DFT (PBE) predicts that cubic Ni$_{7}$As (space group Fm$\bar{3}$m) has a bulk modulus B$_{0}$ of 187 GPa.